* EuFrO₂ [P6₃/mmc, #194]: r²SCAN ⟨V_Bader⟩(Fr) 32.1 Å3, ⟨V_Bader⟩(Eu) 16.2 Å3, ⟨V_Bader⟩(O) 16.1 Å3
* Cu9V4O18Cl2 [P-1]: r2SCAN+U ⟨V_Bader⟩(Cu) 10.6 Å3, ⟨V_Bader⟩(V) 7.5 Å3, ⟨V_Bader⟩(O) 14.0 Å3, ⟨V_Bader⟩(Cl) 30.5 Å3
* Sc4Co2Ag [R-3m]: r²SCAN ⟨V_Bader⟩(Sc) 12.6 Å3, ⟨V_Bader⟩(Co) 27.1 Å3, ⟨V_Bader⟩(Ag) 23.9 Å3
* AcMn₂O₆Tl [Imm2, #44]: r2SCAN+U ⟨V_Bader⟩(Tl) 17.0 Å3, ⟨V_Bader⟩(Mn) 7.3 Å3, ⟨V_Bader⟩(Ac) 19.4 Å3, ⟨V_Bader⟩(O) 11.5 Å3
* Y3ScP4 [P2/c]: r²SCAN ⟨V_Bader⟩(Y) 14.8 Å3, ⟨V_Bader⟩(Sc) 11.2 Å3, ⟨V_Bader⟩(P) 30.0 Å3
* Ag₄InLa₂Zn₃ [P4̄m2, #115]: r²SCAN ⟨V_Bader⟩(La) 24.0 Å3, ⟨V_Bader⟩(Ag) 23.3 Å3, ⟨V_Bader⟩(Zn) 17.9 Å3, ⟨V_Bader⟩(In) 23.0 Å3
* MnSiTa₄ [P4/mcc, #124]: r²SCAN ⟨V_Bader⟩(Ta) 16.5 Å3, ⟨V_Bader⟩(Mn) 14.3 Å3, ⟨V_Bader⟩(Si) 17.1 Å3
* Mo3Ni3C [Fd-3m]: r²SCAN ⟨V_Bader⟩(Mo) 13.2 Å3, ⟨V_Bader⟩(Ni) 11.2 Å3, ⟨V_Bader⟩(C) 9.7 Å3
* C₁₀H₈N₂O₈ [P2₁/c, #14]: r2SCAN+rVV10 ⟨V_Bader⟩(C) 8.0 Å3, ⟨V_Bader⟩(H) 2.7 Å3, ⟨V_Bader⟩(O) 16.6 Å3, ⟨V_Bader⟩(N) 10.1 Å3
* Ba2ZrO3 [Immm]: r²SCAN ⟨V_Bader⟩(Ba) 25.2 Å3, ⟨V_Bader⟩(Zr) 18.8 Å3, ⟨V_Bader⟩(O) 15.3 Å3
* C4H4N4O2Zn [P21/c]: r2SCAN+rVV10 ⟨V_Bader⟩(Zn) 10.9 Å3, ⟨V_Bader⟩(C) 6.9 Å3, ⟨V_Bader⟩(O) 15.5 Å3, ⟨V_Bader⟩(N) 13.4 Å3, ⟨V_Bader⟩(H) 5.9 Å3
* CHA-type silicon dioxide: r²SCAN ⟨V_Bader⟩(Si) 2.7 Å3, ⟨V_Bader⟩(O) 18.3 Å3
* Y11In6Ge4 [I4/mmm]: r²SCAN ⟨V_Bader⟩(Y) 17.8 Å3, ⟨V_Bader⟩(In) 34.0 Å3, ⟨V_Bader⟩(Ge) 35.1 Å3
* O₅Sb₅Sm₉ [P4/n, #85]: r²SCAN ⟨V_Bader⟩(Sm) 19.1 Å3, ⟨V_Bader⟩(Sb) 43.6 Å3, ⟨V_Bader⟩(O) 14.0 Å3
* CrTa₄Te₄ [Pbam, #55]: r2SCAN+rVV10 ⟨V_Bader⟩(Cr) 12.8 Å3, ⟨V_Bader⟩(Ta) 16.1 Å3, ⟨V_Bader⟩(Te) 39.7 Å3
* FeNaO₆Te₂ [Pbca, #61]: r2SCAN+U ⟨V_Bader⟩(Na) 9.0 Å3, ⟨V_Bader⟩(Fe) 7.6 Å3, ⟨V_Bader⟩(Te) 17.3 Å3, ⟨V_Bader⟩(O) 14.6 Å3